TlAuUTe<sub>3</sub> (P2<sub>1</sub>/m, #11) | r²SCAN+rVV10 | energy above hull (E<sub>hull</sub>) 21 meV per atom | cohesive energy (E<sub>coh</sub>) 3.89 eV atom⁻¹ | density of states at the Fermi energy 0.55 per eV per atom | γ<sub>bare</sub> 7.74 mJ/(mol K²) | ρ<sub>calc</sub> 8.71 g/cm3 | DFT+SOC formation energy -0.581 eV atom⁻¹
Ag<sub>5</sub>Au<sub>6</sub>Ga (Immm, #71) | DFT-r2SCAN | energy above hull (E<sub>hull</sub>) 24 meV per atom | cohesive energy (E<sub>coh</sub>) 3.22 eV atom⁻¹ | density of states at the Fermi energy 0.28 per eV per atom | γ<sub>bare</sub> 7.9 mJ/(mol K²) | ρ<sub>calc</sub> 14.36 g/cm3 | DFT+SOC formation energy -0.076 eV atom⁻¹
CaZn<sub>2</sub>Al<sub>4</sub> (Cmmm, #65) | DFT-r2SCAN | energy above hull (E<sub>hull</sub>) 44 meV per atom | cohesive energy (E<sub>coh</sub>) 2.97 eV atom⁻¹ | density of states at the Fermi energy 0.29 per eV per atom | γ<sub>bare</sub> 4.83 mJ/(mol K²) | ρ<sub>calc</sub> 3.62 g/cm3
Mn<sub>3</sub>Co<sub>4</sub>Ge<sub>6</sub> (Cmm2, #35) | DFT-r2SCAN | energy above hull (E<sub>hull</sub>) 118 meV per atom | cohesive energy (E<sub>coh</sub>) 4.07 eV atom⁻¹ | density of states at the Fermi energy 0.28 per eV per atom | γ<sub>bare</sub> 8.6 mJ/(mol K²) | ρ<sub>calc</sub> 8.06 g/cm3
Zr<sub>5</sub>AlSb<sub>2</sub> (I4/mcm, #140) | DFT-r2SCAN | energy above hull (E<sub>hull</sub>) 0.0 meV per atom | cohesive energy (E<sub>coh</sub>) 5.40 eV atom⁻¹ | density of states at the Fermi energy 0.53 per eV per atom | γ<sub>bare</sub> 9.92 mJ/(mol K²) | ρ<sub>calc</sub> 6.99 g/cm3 | DFT+SOC formation energy -0.755 eV atom⁻¹
La<sub>2</sub>ScHfPt<sub>2</sub> (Ibam, #72) | DFT-r2SCAN | energy above hull (E<sub>hull</sub>) 0.0 meV per atom | cohesive energy (E<sub>coh</sub>) 5.90 eV atom⁻¹ | density of states at the Fermi energy 0.95 per eV per atom | γ<sub>bare</sub> 13.44 mJ/(mol K²) | ρ<sub>calc</sub> 9.80 g/cm3 | DFT+SOC formation energy -0.963 eV atom⁻¹
PdSnSe<sub>4</sub> (P2/m, #10) | r²SCAN+rVV10 | energy above hull (E<sub>hull</sub>) 7 meV per atom | cohesive energy (E<sub>coh</sub>) 3.50 eV atom⁻¹ | density of states at the Fermi energy 0.10 per eV per atom | γ<sub>bare</sub> 1.44 mJ/(mol K²) | ρ<sub>calc</sub> 6.48 g/cm3 | DFT+SOC formation energy -0.377 eV atom⁻¹
TiNbFe<sub>2</sub> (P4/mmm, #123) | DFT-r2SCAN | energy above hull (E<sub>hull</sub>) 94 meV per atom | cohesive energy (E<sub>coh</sub>) 5.18 eV atom⁻¹ | density of states at the Fermi energy 0.84 per eV per atom | γ<sub>bare</sub> 7.96 mJ/(mol K²) | ρ<sub>calc</sub> 7.46 g/cm3
Li<sub>3</sub>PaU<sub>2</sub>S<sub>6</sub> (C2/m, #12) | DFT-r2SCAN | energy above hull (E<sub>hull</sub>) 41 meV per atom | cohesive energy (E<sub>coh</sub>) 5.04 eV atom⁻¹ | density of states at the Fermi energy 0.25 per eV per atom | γ<sub>bare</sub> 7.2 mJ/(mol K²) | ρ<sub>calc</sub> 6.15 g/cm3 | DFT+SOC formation energy -1.724 eV atom⁻¹
La<sub>2</sub>PtP (R-3m, #166) | r²SCAN+rVV10 | energy above hull (E<sub>hull</sub>) 122 meV per atom | cohesive energy (E<sub>coh</sub>) 5.94 eV atom⁻¹ | density of states at the Fermi energy 0.73 per eV per atom | γ<sub>bare</sub> 6.92 mJ/(mol K²) | ρ<sub>calc</sub> 7.72 g/cm3 | DFT+SOC formation energy -1.375 eV atom⁻¹
Sr<sub>3</sub>Al<sub>2</sub>Sb<sub>4</sub> (C2/m, #12) | r²SCAN+rVV10 | energy above hull (E<sub>hull</sub>) 61 meV per atom | cohesive energy (E<sub>coh</sub>) 3.55 eV atom⁻¹ | density of states at the Fermi energy 0.06 per eV per atom | γ<sub>bare</sub> 1.35 mJ/(mol K²) | ρ<sub>calc</sub> 4.69 g/cm3 | DFT+SOC formation energy -0.832 eV atom⁻¹
Sn2Te3 (R-3m) | r²SCAN+rVV10 | energy above hull (E<sub>hull</sub>) 0.0 meV per atom | cohesive energy (E<sub>coh</sub>) 3.12 eV atom⁻¹ | density of states at the Fermi energy 0.45 per eV per atom | γ<sub>bare</sub> 5.30 mJ/(mol K²) | ρ<sub>calc</sub> 6.50 g/cm3 | DFT+SOC formation energy -0.230 eV atom⁻¹